With DFT-HSE06, we obtain for barium bismuth phosphide (Ba6BiP3) (space group P21/m, No. 11) a calculated smallest valence-to-conduction band separation at the same k-point of 0.97 eV, a calculated SOC-corrected band gap of 0.78 eV and a calculated lowest direct bandgap including spin-orbit interaction of 0.78 eV.

With DFT-HSE06, we obtain for Ba3Sr3Sb4As2 (space group P-62m, No. 189) a calculated smallest valence-to-conduction band separation at the same k-point of 1.28 eV, a calculated SOC-corrected band gap of 0.36 eV and a calculated lowest direct bandgap including spin-orbit interaction of 1.23 eV.

With r²SCAN+rVV10, we obtain for cerium uranium selenide (Ce2USe4) (space group I-42d, No. 122) a Js of 0.39 T and a Fermi-level spin polarization of 95 %.

Calculations on amorphous Ti62Hf30Ta8 oxide with r²SCAN with HSE06's shift (remark: a learned potential made the glass) yield a calculated optical band gap (Tauc) of 3.996 eV and an optical constant n at 633 nm of 2.278.